According to r2SCAN+U, CuFeF6 (Fm-3m) has a B<sub>0</sub> of 116 GPa.
According to r2SCAN, TmCoC2 (Amm2) has a B<sub>0</sub> of 190 GPa.
At the PET-MAD-S 1.6 (machine-learned potential) level, monoclinic Br<sub>4</sub>HgSnTl<sub>2</sub> (C2/m, no. 12) shows a B<sub>0</sub> of 16 GPa.
At the r2SCAN level, trigonal Ge<sub>2</sub>La<sub>3</sub>O<sub>14</sub>SbZn<sub>3</sub> (P321, no. 150) shows a B<sub>0</sub> of 118 GPa.
At the r2SCAN level, orthorhombic CoPu<sub>3</sub> (Cmcm, no. 63) shows a B<sub>0</sub> of 46 GPa.
At the r2SCAN level, tetragonal Au<sub>8</sub>Pd<sub>4</sub>Sr (I4/mmm, no. 139) shows a B<sub>0</sub> of 128 GPa.
According to r2SCAN, tetragonal CaMg<sub>4</sub>Y<sub>3</sub> (P4/mmm, no. 123) has a B<sub>0</sub> of 40 GPa.
At the r2SCAN level, monoclinic C<sub>3</sub>F<sub>2</sub>La<sub>6</sub> (C2/m, no. 12) shows a B<sub>0</sub> of 65 GPa.
According to r2SCAN, trigonal Ir<sub>3</sub>Sc<sub>2</sub>Zn (P-3m1, no. 164) has a B<sub>0</sub> of 190 GPa.
According to r2SCAN+rVV10, monoclinic AgInSe<sub>3</sub>Zr (P2<sub>1</sub>/m, no. 11) has a B<sub>0</sub> of 38 GPa.
According to r2SCAN, Ba3Zn2In3 (Cmcm) has a B<sub>0</sub> of 30 GPa.
At the r2SCAN level, orthorhombic BaBrCuO<sub>2</sub> (Cmcm, no. 63) shows a B<sub>0</sub> of 46 GPa.